Compound	Symmetry	Case	Theory	Remark	Absolute Seebeck coefficient S(T = 900 K) at doping level N = 1e+18 cm⁻³ [μV/K]	Absolute Seebeck coefficient S(T = 900 K) at doping level N = 1e+19 cm⁻³ [μV/K]	Absolute Seebeck coefficient S(T = 900 K) at doping level N = 1e+20 cm⁻³ [μV/K]	Absolute Seebeck coefficient S(T = 900 K) at doping level N = 1e+21 cm⁻³ [μV/K]
BaIn(BF4)F2	P1	electrons	r2SCAN with spin–orbit coupling	-	-637	-439	-249	-109
Ba3Ge2B6O16	P-1, triclinic	electrons in the conduction band	HSE06 with spin–orbit coupling	-	-576	-378	-190	-48
Y2SiO5	P21/c	holes	HSE06 with spin–orbit coupling	-	784	585	387	187
YOF	Pnma, orthorhombic	hole transport	HSE06 with spin–orbit coupling	-	858	660	462	268
B2O3-I	-	hole transport	HSE06 with spin–orbit coupling	The holes are so heavy that they may hop rather than move in bands, which the calculation assumes	951	753	554	356
Cu4Na2S3	C2/m, monoclinic	electrons in the conduction band	r2SCAN with spin–orbit coupling	The undoped crystal's own electrons and holes change the coefficient by 10 μV/K or more up to 10¹⁸ per cm³ at 300 K, up to 10²⁰ at 600 K and up to 10²⁰ at 900 K, and the second set's often at heavier doping and lower temperature too. Those values, of which some even have their sign reversed, hang on the gap, and on giving electrons and holes the same relaxation time. r2SCAN usually makes a gap too narrow. HSE06 gives these bands a gap of 0.78 eV	54	34	-110	-81
LaYCrN4	P21/m	holes	HSE06 with spin–orbit coupling	-	723	524	326	132
Ca5Si2N6	C2/m, monoclinic	electrons in the conduction band	r2SCAN with spin–orbit coupling	-	-690	-492	-296	-114
C10H14B2CdCl4N2O4	P-1, triclinic	electrons in the conduction band	HSE06 with spin–orbit coupling	-	-737	-539	-340	-141
Ga2CaTeO6	C2/c, monoclinic	electrons in the conduction band	HSE06 with spin–orbit coupling	-	-730	-531	-333	-134
thortveitite-type Ca2As2O7	-	hole transport	r2SCAN with spin–orbit coupling	-	846	647	449	252
Sr2Sn(Se4)(OH)6·6H2O	P-1, triclinic	electrons in the conduction band	HSE06 with spin–orbit coupling	-	-618	-420	-224	-47
Nb2CaF12	C2, monoclinic	hole transport	HSE06 with spin–orbit coupling	The holes are so heavy that they may hop rather than move in bands, which the calculation assumes	973	775	576	379
PbGeP2O8	C2/c, monoclinic	hole transport	HSE06 with spin–orbit coupling	-	781	582	384	188
CuAg2PS4	I-4, tetragonal	hole transport	HSE06 with spin–orbit coupling	-	816	618	420	227
chalcopyrite GaCuTe2	I-42d, tetragonal	hole transport	r2SCAN with spin–orbit coupling	The undoped crystal's own electrons and holes change the coefficient by 10 μV/K or more up to 10¹⁹ per cm³ at 900 K, and the second set's often at heavier doping and lower temperature too. Those values hang on the gap, and on giving electrons and holes the same relaxation time. r2SCAN usually makes a gap too narrow. HSE06 gives these bands a gap of 1.18 eV	142	389	219	96